Simulation summary

According to r2SCAN, Sr2H2Se in I4/mmm has a volume of 20.3 Å³/atom.